Q: What does r²SCAN give for As1 Co1 Nb4 (P4/mcc)?
A: The CIELAB lightness L* is 81, the CIELAB red-green coordinate a* is 0.00, the color parameter b* is 2 and the CIELAB chroma is 2.

Q: What does r²SCAN give for Hf2 N1 Zn1 Zr1 (Cmcm)?
A: The shear modulus G is 98.1 GPa, the E is 243 GPa, the transverse contraction ratio is 0.24, the D_calc is 10.6 g/cm3, the hydrostatic bulk modulus is 155 GPa and the universal anisotropy index (5G_V/GR + KV/KR − 6) is 0.11.

Q: What does r²SCAN give for Y3PtSe2 (Fddd)?
A: The 4d-projected local density of states at the Fermi level per eV per yttrium atom is 0.69, the 5d-projected local density of states at the Fermi level per eV per platinum atom is 0.097 and the 4p-projected local density of states at the Fermi level per eV per selenium atom is 0.080.

Task: estimate the HSE06+SOC result for Sn1 Te4 Y4 (C2/m).
Answer: Seebeck coefficient S of the undoped material at room temperature along the principal axis of lowest conductivity -60 μV/K, Seebeck coefficient S of the undoped material at 600 K along the principal axis of lowest conductivity -82 μV/K and Seebeck coefficient S of the undoped material at 900 K along the principal axis of lowest conductivity -90 μV/K